| Formula | Space group | Method | Result |
|---|---|---|---|
| BiScO3 | Pm-3m | SevenNet-l3i5+D3(BJ) (machine-learned potential) | unit cell volume (Z = 1) 66.18 Å³; volume per atom 13.24 Å³ |
| V2O5 | I4/mmm | DFT-LDA | unit cell volume (14 atoms) 208.7 Å³ |
| AgPuRuO6 | C2/c | r2SCAN meta-GGA | unit cell volume 478.8 Å³; number of atoms in the cell 36 |
| InAl4N2As3 | R3m | SevenNet-0 (machine-learned potential) | unit cell volume (hexagonal axes) 562.5 Å³; number of formula units Z 3 |
| Zr3W3Al2C4 | P3m1 | PET-OMat-S (machine-learned potential) | unit cell volume 166.3 Å³; number of formula units Z 1 |
| AgPt2Se2S2 | P2/m | r2SCAN+rVV10 | unit cell volume (Z = 2) 283.2 Å³ |
| ordered Zr0.5Ti0.5Si2 | C2/m | PET-MAD-S 1.6 (machine-learned potential) | unit cell volume (24 atoms) 371.7 Å³; volume per atom 15.49 Å³ |
| YZr2Cu | P4mm | SCAN | cell volume (4 atoms) 88.58 Å³ |
| HfSiS4 | I4_1/amd | DFT (PBEsol) | cell volume 490.9 Å³; number of atoms in the cell 24; volume per atom 20.45 Å³ |
| CsI | Fm-3m | MACE-MPA-0 (machine-learned potential) | unit cell volume 465.1 Å³; number of formula units Z 4 |
| MnFe5Pt2Ni8 | P1 | MACE-MPA-0 (machine-learned potential) | unit-cell volume 192.9 Å³; number of formula units Z 1 |
| NaCuHgSiSSe3 | P1 | PBEsol0 | volume of the unit cell 187.0 Å³; number of formula units Z 1; volume per atom 23.37 Å³ |
| BiZr7W16O64 | R3 | r2SCAN meta-GGA | volume of the unit cell (hexagonal axes, Z = 6) 9383 Å³ |
| Hf2Ni2InSb | I-42d | r2SCAN meta-GGA | unit cell volume (Z = 4) 448.3 Å³ |
| RhPt | I4_1/amd | HSE06 hybrid DFT | cell volume V (8 atoms) 114.4 Å³ |
| Be2P | Fm-3m | r2SCAN meta-GGA | volume of the conventional unit cell (Z = 4) 138.5 Å³; volume per atom 11.54 Å³ |
| Si3C | R3m | PET-OMAD-S (machine-learned potential) | conventional cell volume (hexagonal axes, Z = 3) 174.4 Å³ |
| bismuthinite (Bi2S3) | - | r2SCAN+rVV10, at 300 K with vibrations | conventional cell volume 507.8 Å³; number of formula units Z 4; volume per atom 25.39 Å³ |
| BaCuSF | P4/nmm | MS2 | volume of the conventional unit cell (8 atoms) 150.1 Å³ |
| Ga2Al4AsP5 | P3m1 | DFT (PBEsol) | cell volume V (Z = 1) 248.9 Å³ |
| K2PbGeO4 | C2 | WC | cell volume V (Z = 2) 279.8 Å³; volume per atom 17.49 Å³ |
| ordered Zr0.5Ti0.5O2 | Pc | PET-OMat-S (machine-learned potential) | unit cell volume 134.6 Å³; number of atoms in the cell 12; volume per atom 11.22 Å³ |
| ReMoTe4 | P-6m2 | DFT-LDA | conventional cell volume 142.2 Å³; number of atoms in the cell 6; volume per atom 23.70 Å³ |
| Hf4SnC2Sb | P-6m2 | r2SCAN meta-GGA | unit-cell volume 138.6 Å³; number of formula units Z 1 |
| HfTa2W3C6 | P4/mmm | PET-MAD-S 1.6 (machine-learned potential) | volume of the unit cell (Z = 1) 130.2 Å³ |
| Zr6AlCrO2 | Amm2 | HSE06 hybrid DFT | unit cell volume (20 atoms) 334.7 Å³ |
| Pd5TlSe | P4/mmm | r2SCAN meta-GGA | cell volume V 118.0 Å³; number of atoms in the cell 7 |
| LiCaCoH6 | F-43m | DFT (PBEsol) | unit cell volume (36 atoms) 298.3 Å³ |
| C9H11NS3 | P1 | r2SCAN+D3(BJ) | unit cell volume 268.4 Å³; number of atoms in the cell 24 |
| SrIr2B2 | Fddd | HSE12s | cell volume V (40 atoms) 602.0 Å³; volume per atom 15.05 Å³ |
| Na21Sr2O(CN2)11(NH2) | P1 | r2SCAN+rVV10 | unit-cell volume 777.0 Å³; number of atoms in the cell 60 |
| HgZnSSe | R3m | Stillinger-Weber (force field) | volume of the conventional unit cell (hexagonal axes) 288.1 Å³; number of formula units Z 3 |